DFT results

Q: What does DFT (r2SCAN) give for YMo5 (#123)?
A: The volume of the conventional unit cell is 104.4 Å³ and the number of atoms in the cell is 6.

Q: What does DFT (r2SCAN) give for La6PtZn5 (Cmmm)?
A: The volume of the conventional unit cell is 625.6 Å³, the number of formula units Z is 2 and the volume per atom is 26.07 Å³.

Q: What does HSEsol give for LiMgOF (P4/mmm)?
A: The volume of the conventional unit cell is 34.36 Å³, the number of atoms in the cell is 4 and the volume per atom is 8.590 Å³.

Task: estimate the DFT-PBE result for Fe3CoPdNi (P4mm).
Answer: volume of the conventional unit cell (6 atoms) 74.35 Å³

Task: estimate the PBE+D3(BJ) result for Al8Te2Se5S (#156).
Answer: volume of the conventional unit cell (16 atoms) 409.4 Å³

Q: What does DFT (r2SCAN) give for Si5Ge3 (#215)?
A: The volume of the conventional unit cell (8 atoms) is 168.1 Å³.

Task: estimate the DFT (r2SCAN) result for PbSi7 (#6).
Answer: volume of the conventional unit cell 176.9 Å³ and number of formula units Z 1

Q: What does PET-OMat-S (machine-learned potential) give for Pd2Sn3 (#194)?
A: The volume of the conventional unit cell (Z = 2) is 222.0 Å³.

Task: estimate the DFT-PBE result for MnFeCo2 (#35).
Answer: volume of the conventional unit cell 181.1 Å³ and number of atoms in the cell 16

Task: estimate the DFT (r2SCAN) result for GaAlO3 (R-3).
Answer: volume of the conventional unit cell (hexagonal axes, 30 atoms) 271.8 Å³

Task: estimate the DFT (r2SCAN) result for Cu2ScO4 (#88).
Answer: volume of the conventional unit cell 276.6 Å³ and number of atoms in the cell 28

Q: What does DFT-PBE give for Sn4SeSTe2 (#10)?
A: The volume of the conventional unit cell is 239.0 Å³ and the number of atoms in the cell is 8.

Task: estimate the r²SCAN+rVV10 result for Sr6TeS4 (#63).
Answer: volume of the conventional unit cell (Z = 4) 1331 Å³

Q: What does r²SCAN+D4 give for TiO(SeO3) (#15)?
A: The volume of the conventional unit cell (Z = 8) is 626.9 Å³.

Q: What does hybrid DFT (HSE06) give for NaMg2GaO4 (#121)?
A: The volume of the conventional unit cell (Z = 2) is 198.0 Å³.

Q: What does DFT-PBEsol give for MgTiCl6 (#143)?
A: The volume of the conventional unit cell (24 atoms) is 553.1 Å³ and the volume per atom is 23.04 Å³.

Q: What does PET-OMat-S (machine-learned potential) give for GaAlN2 (#31)?
A: The volume of the conventional unit cell is 89.44 Å³, the number of formula units Z is 2 and the volume per atom is 11.18 Å³.

Q: What does DFT-PBE give for In4PN3 (P-43m)?
A: The volume of the conventional unit cell is 147.1 Å³ and the number of formula units Z is 1.

Task: estimate the hybrid DFT (HSE06) result for RbCaSbBr6 (#149).
Answer: volume of the conventional unit cell 363.7 Å³ and number of atoms in the cell 9

Q: What does vdW-DF-C09 give for BaZrAl4Si4 (P2/m)?
A: The volume of the conventional unit cell (Z = 1) is 207.6 Å³ and the volume per atom is 20.76 Å³.

Q: What does DFT-PBEsol give for ZrWAl6 (#12)?
A: The volume of the conventional unit cell (16 atoms) is 254.2 Å³.

Q: What does DFT (r2SCAN) give for GdNiGa3Ge (I4mm)?
A: The volume of the conventional unit cell (24 atoms) is 420.0 Å³.

Task: estimate the r²SCANh result for Ba2H3I (P-3m1).
Answer: volume of the conventional unit cell 142.4 Å³ and number of atoms in the cell 6

Q: What does r²SCAN+U give for CaCoTi2O6 (#137)?
A: The volume of the conventional unit cell (40 atoms) is 422.0 Å³ and the volume per atom is 10.55 Å³.

Q: What does LAK give for In3GaP2As2 (#25)?
A: The volume of the conventional unit cell is 213.9 Å³ and the number of formula units Z is 1.

Q: What does DFT-PBE give for Li2MnSiO4 (#7)?
A: The volume of the conventional unit cell (Z = 2) is 174.6 Å³.

Task: estimate the DFT (r2SCAN) result for Rb2Zn3O4 (#15).
Answer: volume of the conventional unit cell (36 atoms) 556.9 Å³

Task: estimate the DFT (r2SCAN) result for Y3RhAg2 (Cmmm).
Answer: volume of the conventional unit cell (24 atoms) 539.5 Å³ and volume per atom 22.48 Å³

Q: What does r²SCAN+rVV10 give for Ca2MgO2Br2 (I4/mmm)?
A: The volume of the conventional unit cell is 256.5 Å³ and the number of formula units Z is 2.

Task: estimate the hybrid DFT (HSE06) result for BaF2 (#11).
Answer: volume of the conventional unit cell (36 atoms) 696.2 Å³

Q: What does DFT (r2SCAN) give for AgAu3In (#15)?
A: The volume of the conventional unit cell is 363.7 Å³ and the number of atoms in the cell is 20.

Q: What does DFT (r2SCAN) give for ZrSeS (Imma)?
A: The volume of the conventional unit cell (24 atoms) is 605.4 Å³.